{"formula": "IrMoHf2", "sg": "P4/mmm, no. 123", "xc": "r2SCAN", "bulk elastic modulus [GPa]": 198}
{"formula": "V2NiSe4", "sg": "P-3m1, no. 164", "xc": "r2SCAN+rVV10", "bulk elastic modulus [GPa]": 48}
{"formula": "AcLaLi4K2As4", "sg": "C2/m, no. 12", "xc": "PET-MAD-S 1.6 (machine-learned potential)", "bulk elastic modulus [GPa]": 32}
{"formula": "La4PN2", "sg": "Cmcm", "xc": "r2SCAN", "bulk elastic modulus [GPa]": 79}
{"formula": "Y5Pb2O12", "sg": "C2/m", "xc": "SevenNet-0 (machine-learned potential)", "bulk elastic modulus [GPa]": 122}
{"formula": "AuCuSr2As2", "sg": "P-6m2, no. 187", "xc": "r2SCAN", "bulk elastic modulus [GPa]": 63}
{"formula": "PdNiTa", "sg": "Cmcm, no. 63", "xc": "r2SCAN", "bulk elastic modulus [GPa]": 225}
{"formula": "Ga2Zn6La", "sg": "P4/mmm, no. 123", "xc": "r2SCAN", "bulk elastic modulus [GPa]": 81}
{"formula": "In4P2AsSb", "sg": "I-42m, no. 121", "xc": "PBEsol", "bulk elastic modulus [GPa]": 56}
{"formula": "AlSeO4F", "sg": "C2/c, no. 15", "xc": "r2SCAN", "bulk elastic modulus [GPa]": 80}
{"formula": "Au4CaSr", "sg": "P6/mmm, no. 191", "xc": "r2SCAN", "bulk elastic modulus [GPa]": 64}
{"formula": "C14H18O12S2Zn", "sg": "P-1", "xc": "r2SCAN+rVV10", "bulk elastic modulus [GPa]": 28}
{"formula": "VHf2MoC4", "sg": "Pmmm", "xc": "MACE-MPA-0 (machine-learned potential)", "bulk elastic modulus [GPa]": 287}
{"formula": "inverse spinel NiFe2O4", "sg": "Imma", "xc": "r2SCANh", "bulk elastic modulus [GPa]": 206, "lab value": "NiFe2O4 (spinel, Fd-3m): bulk modulus = 182 GPa"}
{"formula": "PtMgLa4", "sg": "F-43m, no. 216", "xc": "r2SCAN", "bulk elastic modulus [GPa]": 44}
{"formula": "Bi5In4Ba5", "sg": "P4nc, no. 104", "xc": "r2SCAN+rVV10", "bulk elastic modulus [GPa]": 34}
{"formula": "Cu2Ti2C", "sg": "R-3m, no. 166", "xc": "PBEsol", "bulk elastic modulus [GPa]": 145}
{"formula": "CuSiO3·H2O", "sg": "R-3", "xc": "r2SCAN", "bulk elastic modulus [GPa]": 100}
{"formula": "anti-CdI2-type Ta2C", "xc": "r2SCAN", "bulk elastic modulus [GPa]": 273}
{"formula": "InBiSe2", "sg": "R-3m", "xc": "PET-OMAD-S+D3(BJ) (machine-learned potential)", "bulk elastic modulus [GPa]": 51}
{"formula": "NaSiBO4", "sg": "P63, no. 173", "xc": "r2SCAN", "bulk elastic modulus [GPa]": 93}
{"formula": "BiGeF7", "sg": "P21, no. 4", "xc": "r2SCAN", "bulk elastic modulus [GPa]": 42}
{"formula": "GaTa5Ge2", "sg": "I4/mcm, no. 140", "xc": "r2SCAN", "bulk elastic modulus [GPa]": 211}
{"formula": "Nb4CAs2", "sg": "Pbam, no. 55", "xc": "r2SCAN", "bulk elastic modulus [GPa]": 183}
{"formula": "Tl3I2Br", "sg": "Immm", "xc": "r2SCAN+rVV10", "bulk elastic modulus [GPa]": 19}
{"formula": "AlScBa3O6", "sg": "Cmcm, no. 63", "xc": "SevenNet-0 (machine-learned potential)", "bulk elastic modulus [GPa]": 94}
{"formula": "Bi4Al2Ba3", "sg": "C2/c, no. 15", "xc": "r2SCAN+rVV10", "bulk elastic modulus [GPa]": 32}
{"formula": "InPt5Sb", "sg": "P4/mmm, no. 123", "xc": "r2SCAN", "bulk elastic modulus [GPa]": 195}
{"formula": "Ti3AsSe3", "sg": "P63/m, no. 176", "xc": "PBEsol", "bulk elastic modulus [GPa]": 67}
{"formula": "ZnNi2Pt", "sg": "I-4m2, no. 119", "xc": "MACE-MPA-0 (machine-learned potential)", "bulk elastic modulus [GPa]": 185}
{"formula": "NbMoSi", "sg": "Ima2", "xc": "PBEsol", "bulk elastic modulus [GPa]": 228}
{"formula": "Sn2Pt3Sb", "sg": "Cmcm, no. 63", "xc": "r2SCAN", "bulk elastic modulus [GPa]": 143}